According to anisotropic Eliashberg theory in r2SCAN, Mg2ZrN2 [P-3m1, trigonal] has a superconducting temperature by anisotropic Eliashberg theory in r2SCAN, with any correction for spin-orbit coupling of 0.3 K.
According to anisotropic Eliashberg theory in r2SCAN, V4SiC3 [P63/mmc] has a superconducting temperature by anisotropic Eliashberg theory in r2SCAN, with any correction for spin-orbit coupling of 14.8 K.